Calculated properties

Crystal	Symmetry	Case	experimental value	Theory	Linear specific heat coefficient γ [mJ/(mol K²)]
Cr2CN	Ama2	-	-	PBEsol+DMFT	6.672
Mo3AlGa2Sb3	Fmm2	-2.4% biaxial strain in the (100) plane, other dimensions held	-	PBEsol+DMFT	2.619
Mn2AlB2 MAB phase	-	-	-	PBEsol+DMFT	17.295
W2IrRh	Pmm2	-	-	PBEsol+DMFT	6.364
YScNi4Ga2	P-6m2	-	-	PBEsol+DMFT	12.584
Co5Te8	C2/m	-	-	PBEsol+DMFT	26.35
SrNi2Ga2	P4/nmm	-	-	PBEsol+DMFT	8.805
Y6FeSn2	P-62m	-	-	PBEsol+DMFT	20.079
YSc2Ni3	P4/mmm	(110) surface, 4.5 Å film	-	PBEsol+DMFT	11.532
Co2AlCu	P4mm	-	-	PBEsol+DMFT	51.08
CaCo2N2	I4/mcm	-	-	PBEsol+DMFT	3.060
fcc Fe	-	-0.5% uniaxial deformation along [110]	unstrained Fe (Im-3m): Sommerfeld coefficient 5.02 mJ/(mol K²) (low-temperature linear term, rough value)	PBEsol+DMFT	23.59
Co3Ga2In2	R-3m	-	-	PBEsol+DMFT	24.297
TiAu2Al	P4/mmm	(110) surface, d_slab = 8.6 Å	-	PBEsol+DMFT	24.436
AgVO3	R-3c	-	-	PBEsol+DMFT	1.625
IrRh3Co4Al8	P4/mmm	-	-	PBEsol+DMFT	21.28